Compound	Symmetry	Case	Theory	Remark	Theoretical band gap [eV]
Sn2CaSe3	Immm, no. 71	-	DFT-r2SCAN	-	0.65
Fr2RbIrF6	Fm-3m	-	DFT-HSE06	-	4.53
InCd2AgS4	I-42m, no. 121	at 1.5 GPa	DFT-HSE06	-	1.80
CrW3V2	Cmmm, no. 65	-	DFT-r2SCAN	-	0.00
HoSbO4	P-1, no. 2	-	DFT-HSE06	4f levels left out	4.28
ZnNa2SiO4	Pc, no. 7	-	DD-r²SCANH with spin-orbit coupling	-	7.33
ScMgZrPd	P4mm	-	DFT-r2SCAN	-	0.00
In8Se	-	film with its surfaces parallel to the (100) planes, thickness of about 11 Å, with substitution of the outermost In by Fe	DFT-HSE06	-	0.00